First-principles data

When In3PAsSb [Pm] is calculated with PET-OMAD-S (machine-learned potential), the cell volume V is 350.1 Å³, the number of formula units Z is 2 and the volume per atom is 29.18 Å³.
We ran HSE on AlMgAsSe [Pmm2, No. 25] and found that its cell volume V is 686.8 Å³, its number of atoms in the cell is 28 and its volume per atom is 24.53 Å³.
We ran r²SCAN on ZrHfO4 [Cmmm, No. 65] and found that its volume of the conventional unit cell is 151.7 Å³ and its number of atoms in the cell is 12.
We ran r2SCAN+rVV10 on UThNa2Se4 [P2/m, No. 10] and found that its conventional cell volume (8 atoms) is 209.5 Å³.
We ran PET-MAD-S 1.6 (machine-learned potential) on SnZnCuNaSe4 [I-4, No. 82] and found that its volume of the unit cell (Z = 2) is 410.9 Å³.
We ran r2SCAN+U on VRuF6 [P-1, No. 2] and found that its cell volume is 98.80 Å³ and its number of formula units Z is 1.
We ran r²SCAN on SnW3C [Pm-3m, No. 221] and found that its unit cell volume is 73.94 Å³ and its number of atoms in the cell is 5.
We ran GGA-PBEsol on LaCuO3 [Pm-3m] and found that its volume of the conventional unit cell (5 atoms) is 55.77 Å³.